{"formula": "Ta3AlC2 MAX phase", "case": "dilute O_C center", "xc": "r²SCAN", "heat of solution ΔH_sol at the solubility limit [eV]": 3.22, "volume change [Å³ per solute atom]": 0.4}